Computed values

r2SCAN gives monoclinic TiCrSi4 (P2) a magnetic moment of 0.0 μB/atom.

optB88-vdW predicts that Co4AlIn2Ge (Pmmm) (+1.5% biaxial strain in the (001) plane) has a magnetic moment of 0.2 μB/atom.

r2SCAN gives LuCoGe (Pnma) a magnetic moment of 0.0 μB/atom.

r2SCAN+U predicts that tetragonal RbMoO(PO4)Cl (P4/nmm) has a magnetic moment of 0.0 μB/atom.

LDA predicts that rutile VO2 (P42/mnm) (-1% uniaxial strain along [110]) has a magnetic moment of 0.3 μB/atom.

r2SCAN predicts that monoclinic VBO4 (C2/c) has a magnetic moment of 0.0 μB/atom.

r2SCAN+rVV10 gives rhombohedral UH2Cl2 (R-3m) a magnetic moment of 0.4 μB/atom.

r2SCAN+rVV10 gives monoclinic In2SnO5 (P2_1/m) a magnetic moment of 0.0 μB/atom.

LDA gives Ir2BiO6 (P-31m) (remark: not the ground state) a magnetic moment of 0.2 μB/atom.

r2SCAN+U+rVV10 gives trigonal TlNpVBr6 (P-31c) a magnetic moment of 0.0 μB/atom.

r2SCAN gives hexagonal MnPd3 (P6_3/mmc) a magnetic moment of 1.3 μB/atom.

PBEsol predicts that triclinic Mn5FePt2Ni8 (P-1) (-1% biaxial strain in the (001) plane) has a magnetic moment of 1.4 μB/atom.